First-principles data

Calculations on NiThN2 (I4/mcm) (compare: mixture) with PBEsol against the same mixture relaxed again yield a formation energy with respect to competing phases (PBEsol) of 27 meV atom⁻¹.